Simulation summary

Mn2CoGe in Imm2; DFT (r2SCAN); volume of the conventional unit cell: 105.0 Å³; number of formula units Z: 2
ZrMo3C4 in I4/mmm; SevenNet-l3i5 (machine-learned potential); volume of the conventional unit cell (16 atoms): 176.8 Å³
ruthenium aluminide in P2_13; DFT-PBE; volume of the conventional unit cell: 112.9 Å³; number of formula units Z: 4
Ir7Pt in Fmm2; PET-OMat-S (machine-learned potential); volume of the conventional unit cell: 470.7 Å³; number of formula units Z: 4
CaNiGe in I4_1md; DFT (r2SCAN); volume of the conventional unit cell: 235.8 Å³; number of atoms in the cell: 12
Li3SrScTe4 in P-43m; DFT-PBE; volume of the conventional unit cell (Z = 1): 310.4 Å³
indium phosphide; DFT (LDA); volume of the conventional unit cell (Z = 4): 200.9 Å³
Tl2TeS4 in C2/m; HSE06+D3; volume of the conventional unit cell: 392.9 Å³; number of atoms in the cell: 14
LuNi4Au in F-43m; DFT (r2SCAN); volume of the conventional unit cell: 320.7 Å³; number of atoms in the cell: 24
Sb3AsTe6 in P2_1/m; r2SCAN+rVV10; volume of the conventional unit cell (20 atoms): 672.2 Å³
GaAl3BAs5 in R3m; hybrid DFT (HSE06); volume of the conventional unit cell (hexagonal axes, 30 atoms): 633.6 Å³
Ir3Pt in Pm-3m; PET-OMAD-S (machine-learned potential); volume of the conventional unit cell: 57.01 Å³; number of formula units Z: 1
CaCu2O3 in C2/c; r2SCAN+U; volume of the conventional unit cell (Z = 16): 1107 Å³; volume per atom: 11.53 Å³
Cr2SnGe3 in Amm2; DFT (r2SCAN); volume of the conventional unit cell: 179.2 Å³; number of formula units Z: 2
CdZnO2 in R3m; r2SCAN+D3(BJ)-ATM; volume of the conventional unit cell (hexagonal axes, 12 atoms): 165.4 Å³
LaAt3 in Cmcm; PET-MAD-S 1.6+D3(BJ) (machine-learned potential); volume of the conventional unit cell (Z = 4): 661.8 Å³
MnTi3V2(PO4)6 in R3; r2SCAN+U; volume of the conventional unit cell (hexagonal axes): 1327 Å³; number of formula units Z: 3
MnCo2Sn3 in Cmmm; DFT-PBEsol; volume of the conventional unit cell: 204.4 Å³; number of formula units Z: 2
omega-niobium in P6/mmm; GFN1-xTB (tight binding); volume of the conventional unit cell (3 atoms): 59.45 Å³
CdSnS2 in R-3m; HISS; volume of the conventional unit cell (hexagonal axes): 533.1 Å³; number of atoms in the cell: 24
RbBiF4 in P4/mmm; DFT (r2SCAN); volume of the conventional unit cell: 104.9 Å³; number of formula units Z: 1; volume per atom: 17.49 Å³
RaSrBiAsO6 in R3; hybrid DFT (HSE06); volume of the conventional unit cell (hexagonal axes): 428.1 Å³; number of formula units Z: 3
BiBeCl5 in Pnma; r2SCAN+rVV10; volume of the conventional unit cell (Z = 4): 777.6 Å³; volume per atom: 27.77 Å³
Ca2CuWO6 in P2_1/c; DFT (r2SCAN); volume of the conventional unit cell (Z = 2): 231.6 Å³
PbGe2SeTe2 in Immm; DFT-PBEsol; volume of the conventional unit cell: 319.4 Å³; number of atoms in the cell: 12
SrCuGe in P6_3/mmc; optB88-vdW; volume of the conventional unit cell: 145.3 Å³; number of formula units Z: 2
chlorothiazide form I (C7H6ClN3O4S2); rVV10 (remark: doubtful: the cell isn't fully relaxed); volume of the conventional unit cell (23 atoms): 259.8 Å³
RhSn2 in I4/mcm; PET-OMATPES (a learned potential that was trained on r2SCAN), at its own relaxed structure and not DFT's; volume of the conventional unit cell: 236.9 Å³; number of atoms in the cell: 12
Sr2GaVO6 in Fm-3m; PET-OMat-S+D3(BJ) (machine-learned potential); volume of the conventional unit cell (40 atoms): 465.2 Å³; volume per atom: 11.63 Å³
KZr2PbO6 in C2/c; DFT (r2SCAN); volume of the conventional unit cell: 709.6 Å³; number of formula units Z: 4; volume per atom: 17.74 Å³
Rb13Ag2P5 in P-3m1; r2SCAN+rVV10; volume of the conventional unit cell: 672.0 Å³; number of atoms in the cell: 20
NaYbS2 in R-3m; DFT-PBEsol; volume of the conventional unit cell (hexagonal axes): 255.1 Å³; number of formula units Z: 3